- In3AgP2Te2 (No. 115): derived from AMSET without the carriers' screening of phonons (r²SCAN's bands fitted to HSE06's, with spin-orbit coupling), and from the phonons' Boltzmann equation (r²SCAN+rVV10) dimensionless figure of merit at 300 K, optimised over hole concentration, using the computed phonon thermal conductivity 0.065